Simulation summary

r2SCAN meta-GGA run on Ni4 Pd1 Ta1 Te2 (I4/mmm, No. 139) finished: unit-cell volume (Z = 2) = 284.0 Å³
GGA-PBE run on In4Te3 (tetraindium tritelluride) (Pnnm, No. 58) finished: unit-cell volume = 947.8 Å³, number of formula units Z = 4
r2SCAN+SOC run on Na4PdPtH4 (Cmmm) finished: unit-cell volume (20 atoms) = 282.0 Å³, volume per atom = 14.10 Å³
r2SCAN meta-GGA run on Al1 Sn3 Zr5 (P6_3/mcm, No. 193) finished: unit-cell volume (18 atoms) = 387.5 Å³, volume per atom = 21.53 Å³